Simulation summary

PET-MAD-S 1.6 (machine-learned potential) predicts that Al3As2Sb in P3m1, #156 (at p = 4 GPa) has an orientation-averaged phonon thermal conductivity at 300 K of 24.85 W/(m·K), a phonon thermal conductivity perpendicular to the c-axis at 300 K of 29.62 W/(m·K), a c-axis lattice thermal conductivity at 300 K of 15.32 W/(m·K) and an isotropic average of the lattice thermal conductivity tensor at 300 K in the absence of isotopic disorder of 25.01 W/(m·K).

r2SCAN gives La4K5Si4O16F in I-4, #82 an electron effective mass along c of 32 mₑ.

r2SCAN+rVV10 predicts that HgCu2SiSe2S2 in C2, #5 has a ΔEf of -0.42 eV/atom.

r2SCAN gives NbRuRhGe in I-4m2 a 4d-projected local density of states at the Fermi level per eV per niobium atom of 0.42, a 4d-projected local density of states at the Fermi level per eV per ruthenium atom of 0.25, a 4d-projected local density of states at the Fermi level per eV per rhodium atom of 0.27, a 4s-projected local density of states at the Fermi level per eV per germanium atom of 0.006 and a 4p-projected local density of states at the Fermi level per eV per germanium atom of 0.12.

r2SCAN gives Ca3Sc2HfAs6 in C2/m an imaginary part of the interband dielectric function at 3 eV of 5.2 and an imaginary part of the interband dielectric function at 5 eV of 9.6.

r2SCAN predicts that Sm2Co3Ga9 in Cmcm has a Sm 5d orbital occupancy per atom of 2.5, a barycentre of the filled part of the Sm 5d band referenced to the Fermi energy of -2.72 eV, a Co 3d orbital occupancy per atom of 8.0, a barycentre of the filled part of the Co 3d band referenced to the Fermi energy of -1.39 eV, a Ga 4s orbital occupancy per atom of 1.0 and a barycentre of the filled part of the Ga 4s band referenced to the Fermi energy of -6.53 eV.

r2SCAN+rVV10 gives P63/mmc Li3P(0001) on R-3m NiBr2(0001) a work of interfacial separation of 0.41 J m⁻², a minimum atom–atom distance between film and substrate of 2.71 Å and a dipole potential step across the interface of -1.77 eV.

r2SCAN+rVV10 predicts that Rb2MgGeBr6 in Fm-3m has an electric field gradient (EFG) Vzz at rubidium nuclei of 0.00 ×10²¹ V/m², an electric field gradient (EFG) Vzz at magnesium nuclei of 0.00 ×10²¹ V/m², an electric field gradient (EFG) Vzz at germanium nuclei of 0.00 ×10²¹ V/m², an electric field gradient (EFG) Vzz at bromine nuclei of 22.8 ×10²¹ V/m², a (Vxx − Vyy)/Vzz at the Br site of 0.00 and an absolute value of the nuclear quadrupole coupling constant of bromine of 170 MHz.

r2SCAN predicts that Ca2Nb2O7 in P-1 has a pressure coefficient of the band gap dE_g/dP of 0.5 meV/GPa, a computed change in band gap per unit volumetric strain of -0.04 eV, a computed volume deformation potential of the minimum direct band gap of -0.20 eV and a bulk modulus (K) of 83.4 GPa.

Measurements on unstrained InY2SbO7 (pyrochlore, Fd-3m) find an optical gap of 2.62 eV. HSE06 gives InY2SbO7 in Ama2, #40 (cell parameters taken from Y2InBiO7) a computed smallest valence-to-conduction band gap at the same k-point of 4.205 eV.

r2SCAN gives InAgMg2 in P4/mmm, #123 a G-modulus of 13.7 GPa, an elastic modulus (E) of 37.8 GPa, a Poisson's ratio σ of 0.38, a crystal density of 5.54 g/cm3, a bulk modulus (K) of 53.0 GPa and a universal elastic anisotropy index of 8.3.

r2SCAN gives PdTiSc2 in P4/mmm, #123 a single-crystal elastic constant C13 of 73.14 GPa, a single-crystal elastic constant C33 of 120.8 GPa, a single-crystal elastic constant C44 of 54.35 GPa, a Poisson's ratio (Voigt–Reuss–Hill average) of 0.300, a speed of sound (longitudinal, polycrystalline) of 5.380 km/s and a transverse elastic wave velocity in the polycrystal of 2.873 km/s.

r2SCAN gives ScNb5C3 in C2/m an avg. Im ε_inter for λ from 800 to 2500 nm of 34.

r2SCAN+D3(BJ) gives C2H12Ga2N2 in P21/c (at 1.5 GPa) (remark: doubtful) a hole effective mass (harmonic mean over directions) of 2.279 mₑ.

r2SCAN predicts that the (0001) facet of Zr9N10 in R-3m, #166 (remark: on the second side of (0001), O next to Zr, H to N) has an EFS(H2O dissociation, adjacent fragments, r²SCAN) of -3.65 eV.

r2SCAN with HSE06 band edges predicts that a vacancy on the Sr sublattice (VSr) in WSr3N4 in Pmn21, #31 (Wyckoff position 2a (0, 0.14, 0)) has a spectral width of the emission at T = 300 K (e⁻ capture, initial q = -1) of 0.39 eV.

r2SCAN gives TiSrO3 in P21/m, #11 (temp. 600 K) an a-axis phonon thermal conductivity κph of 2.3 W/(m·K), a b-direction phonon thermal conductivity kph of 4.0 W/(m·K) and a lattice part of the thermal conductivity along c of 1.9 W/(m·K).

r2SCAN predicts that Hf3Fe2Zn3 in P-62m has a total magnetic moment per atom of 0.40 Bohr magnetons per atom.

r2SCAN predicts that YSb3Te6 in R3m, #160 has a computed bandgap of 0.70 eV.

LDA predicts that NiHfTi2 in P4/mmm, #123 has a mean density of states in a window of roughly ±0.2 eV centred on EF of 0.954 states/eV per atom and an average Fermi velocity of 2.721 10⁵ m/s.

r2SCAN gives the (010) facet of CuLaBaS3 in P21/m, #11 (8.1 Å slab) an average distance from each atom to its closest neighbor of 2.555 Å, a vertical distance between the film's topmost and bottommost nuclei of 6.746 Å and a minimum interatomic distance of 2.201 Å.

PBEsol gives AgRu2Ta in I-4m2, #119 a mean density of states in a window of roughly ±0.2 eV centred on EF of 1.232 states/eV per atom, an average Fermi velocity of 2.259 10⁵ m/s, a VRH shear modulus G of 98.77 GPa, a VRH-averaged elastic modulus E of 262.4 GPa, a single-crystal elastic constant C11 of 322.4 GPa and a single-crystal elastic constant C12 of 252.7 GPa.

r2SCAN+rVV10 gives PdK2Se2 in Immm, #71 (temp. 300 K) a third-order force as a percentage of the second-order force for classical thermal displacements of 22, a Γ_4ph as a percentage of Γ_total for heat-carrying phonons of 11 and an off-diagonal contribution to lattice thermal conductivity in percent of 3.

r2SCAN gives Nd3Si2S8I in C2/c, #15 a lattice vibrational free energy at 50 K of 42 meV/atom, a lattice vibrational free energy at 100 K of 38 meV/atom, a lattice vibrational free energy at 200 K of 20 meV/atom, a lattice vibrational free energy at 298 K of -6 meV/atom, a lattice vibrational free energy at 600 K of -130 meV/atom and a lattice vibrational free energy at 1000 K of -351 meV/atom.

SevenNet-0 (machine-learned potential) predicts that La2SrS2H4 in I4/mmm, #139 (remark: without LO-TO splitting) has a highest phonon wavenumber at q = 0 (without LO–TO splitting) of 965 1/cm.

PBEsol gives Y3AsTe2 in P-3m1, #164 ((0001)-plane biaxial strain: +1.5%, cell clamped out of plane) (remark: without LO-TO splitting) a highest phonon wavenumber at q = 0 (without LO–TO splitting) of 203 1/cm.

B3LYP gives Y2O4 in P3121, #152 a computed bandgap of 6.07 eV.

PBEsol gives Ru4Pt5Rh in P4/mmm, #123 a bulk elastic modulus of 313 GPa.

r2SCAN gives KAg3O2 in Ibam a CBM effective mass of 1.10 mₑ.

r2SCAN+rVV10 gives ordered MoSe0.5S1.5 in P-6m2, #187 an E_above_hull of 9 meV/atom, an atomization energy per atom of 4.91 eV/atom and a crystal density of 5.44 g/cm3.

r2SCAN shifted to the HSE06 gap predicts that ZnCa2BaS4 in Cmcm, #63 has a static refractive index n(0) of 2.18, a high-frequency dielectric constant of 4.76, a RI at 589 nm of 2.27, a zero-frequency electronic birefringence Δn(0) of 0.033, a birefringence value (Δn) at λ = 589 nm of 0.037 and an Abbe no. of 19.

r2SCAN with spin–orbit coupling predicts that CB electrons in Cu2SiO3 in Cmc21, #36 has a Seebeck coefficient at 900 K and a carrier concentration of 1e+18 cm⁻³ of -611 μV/K, a Seebeck coefficient at 900 K and a carrier concentration of 1e+19 cm⁻³ of -414 μV/K, a Seebeck coefficient at 900 K and a carrier concentration of 1e+20 cm⁻³ of -223 μV/K and a Seebeck coefficient at 900 K and a carrier concentration of 1e+21 cm⁻³ of -76 μV/K.